Calculated properties

HSE gives SrNb2O4 [Pbcm] a unit cell volume of 370.7 Å³ and a number of formula units Z of 4.
rVV10 gives MgZnPb2Br8 [C2/m] a cell volume (24 atoms) of 741.1 Å³.
r2SCAN+D4 gives CH<sub>3</sub>NCl<sub>5</sub> [P-3m1] a cell volume V (20 atoms) of 422.4 Å³ and a volume per atom of 21.12 Å³.
r²SCAN predicts that Ba3 O9 Sc1 Sn2 [P-3m1] has a conventional cell volume (15 atoms) of 214.7 Å³.
rev-vdW-DF2 gives ZrTe2 [R-3m] a unit cell volume (hexagonal axes, Z = 3) of 279.6 Å³ and a volume per atom of 31.06 Å³.
r2SCAN+rVV10 predicts that Cs2Hf8NiBe7HgTe8 [P1] has a unit cell volume (Z = 1) of 628.3 Å³ and a volume per atom of 23.27 Å³.
HSE gives Ag2 Mg1 Sr3 [P4/mmm] a cell volume (Z = 1) of 198.7 Å³ and a volume per atom of 33.11 Å³.
r2SCAN+U predicts that Co1 Cu1 F6 [C2/m] has a unit cell volume of 388.2 Å³, a number of formula units Z of 4 and a volume per atom of 12.13 Å³.